crystal & space group & theory & result & experimental value \\
\hline
beta-FeSe & P4/nmm & r2SCAN+rVV10 & theoretical density 5.33 g/cm^3; cohesive energy 4.20 eV per atom & density 6.7 g/cm³ (300 K), cohesive energy 707 kJ/mol (heats of formation) \\
NaLiMoO4 & Imma & PBEsol & theoretical density 3.73 g/cm^3 & - \\
NaAgMoO4 & Imma & r²SCAN & theoretical density 4.98 g/cm^3; decomposition energy ΔEd (compound minus competing phases) -1 meV per atom; cohesive energy 4.77 eV per atom & - \\
RbLiZnSe2 & P3m1 & r2SCAN+rVV10 & theoretical density 4.28 g/cm^3; decomposition energy ΔEd (compound minus competing phases) 68 meV per atom; cohesive energy 3.10 eV per atom & - \\
Tl2Ag3InTe4 & P21/m & r2SCAN+rVV10 & theoretical density 7.46 g/cm^3; decomposition energy ΔEd (compound minus competing phases) 42 meV per atom; cohesive energy 2.94 eV per atom & - \\
LaEuCo2O6 & Pmn21 & r²SCAN & theoretical density 7.72 g/cm^3; cohesive energy 5.66 eV per atom & - \\
LiMn2FeF8 & Immm & PBE & theoretical density 3.67 g/cm^3; cohesive energy 4.38 eV per atom & - \\
Pd2SnWS4 & I-42m & r2SCAN+rVV10 & theoretical density 6.45 g/cm^3; decomposition energy ΔEd (compound minus competing phases) 298 meV per atom; cohesive energy 4.51 eV per atom & - \\
NaSr2ReH6 & Fm-3m & r²SCAN & theoretical density 5.37 g/cm^3; cohesive energy 3.10 eV per atom & - \\
Ti3Ru3Ge2P & P-62m & r²SCAN & theoretical density 7.96 g/cm^3; cohesive energy 5.72 eV per atom; electronic DOS g(EF) 0.709 per eV per atom & - \\
C5H3O4 & P21/c & r²SCAN & theoretical density 1.57 g/cm^3; decomposition energy ΔEd (compound minus competing phases) 90 meV per atom; cohesive energy 5.43 eV per atom & - \\
Rb2BaOsO6 & R-3 & r²SCAN & theoretical density 5.60 g/cm^3; decomposition energy ΔEd (compound minus competing phases) 4 meV per atom; cohesive energy 4.66 eV per atom & - \\
rutile-type vanadium(II) fluoride & - & r²SCAN & theoretical density 3.98 g/cm^3; decomposition energy ΔEd (compound minus competing phases) -114 meV per atom; cohesive energy 5.19 eV per atom & density 3960 kg/m³ (tetragonal) \\
Ru2Se3Br & R-3 & r²SCAN & theoretical density 7.85 g/cm^3; decomposition energy ΔEd (compound minus competing phases) 127 meV per atom; cohesive energy 3.95 eV per atom & - \\
TiHg & P4/mmm & r²SCAN & theoretical density 11.12 g/cm^3; decomposition energy ΔEd (compound minus competing phases) -30 meV per atom; cohesive energy 2.70 eV per atom; electronic DOS g(EF) 0.59 per eV per atom & - \\
KNaIn2Po4 & P4/mcc & r2SCAN+rVV10 & theoretical density 6.80 g/cm^3; decomposition energy ΔEd (compound minus competing phases) 0 meV per atom; cohesive energy 2.77 eV per atom & - \\